Calculated properties

tetragonal La5AgAl4 (space group P4/mmm)
functional: r2SCAN meta-GGA
bulk elastic modulus: 51 GPa

tetragonal ScFePt2 (space group P4/mmm)
functional: r2SCAN meta-GGA
bulk elastic modulus: 177 GPa

rhombohedral CdIn4Sb4Se (space group R3m)
functional: r2SCAN+rVV10
bulk elastic modulus: 46 GPa

monoclinic Mg35Mn4GeO40 (space group C2/m)
functional: r2SCAN+U
bulk elastic modulus: 164 GPa

Hf3PtAu2Zn3 (space group P-62m)
functional: r2SCAN meta-GGA
bulk elastic modulus: 153 GPa

monoclinic Ca2Mg4Te5S (space group C2/m)
functional: r2SCAN meta-GGA
bulk elastic modulus: 48 GPa

cubic V3GaC (space group Pm-3m)
functional: DFT (PBEsol)
bulk elastic modulus: 206 GPa

tetragonal NdAg2Ge2 (space group I4/mmm)
functional: r2SCAN meta-GGA
bulk elastic modulus: 91 GPa

tetragonal Ti5V2 (space group I4/mmm)
functional: PET-OMat-S (machine-learned potential)
bulk elastic modulus: 108 GPa

C8H10O8P2U (space group P21/c)
functional: r2SCAN+rVV10
bulk elastic modulus: 20 GPa

monoclinic BaNb2N4 (space group Cc)
functional: r2SCAN meta-GGA
bulk elastic modulus: 36 GPa

NbFe2 (space group Fd-3m)
functional: PET-OMat-S (machine-learned potential)
bulk elastic modulus: 140 GPa